* Yb(IO3)3·2H2O in P-1, No. 2: r2SCAN+rVV10 average Bader charge of Yb 2.28 e, average Bader charge of H 0.63 e, average Bader charge of I 2.72 e, average Bader charge of O -1.18 e
* Ta2CuAu in P4mm: r2SCAN meta-GGA average Bader charge of Ta 0.48 e, average Bader charge of Cu -0.25 e, average Bader charge of Au -0.71 e